First-principles data

When NaZr2VSe4 in No. 166 (element: Na) is calculated with r2SCAN+rVV10, the energy above hull after full Na removal is 102 meV/atom.